First-principles data

According to r2SCAN+rVV10, Cu<sub>2</sub>MgSiSe<sub>3</sub>S (space group #31) has a unit cell volume (Z = 2) of 333.0 Å³.

According to GGA-PBE, ScTaN<sub>2</sub>F<sub>2</sub> (space group #115) has a unit cell volume of 69.42 Å³ and a number of atoms in the cell of 6.